Calculated properties

crystal & space group & theory & result \\
\hline
ordered GeSe0.8Te0.2 & No. 71 & r²SCAN & conventional cell volume 461.6 Å³; number of atoms in the cell 20 \\
Ba2HgTl3 & No. 156 & r²SCAN & conventional cell volume (Z = 1) 206.3 Å³ \\